First-principles data

Formula & Space group & Functional & Unit-cell volume (Z = 1) [Å³] \\
\hline
GePbCSn & Pmm2 & DFT (PBE) & 96.35 \\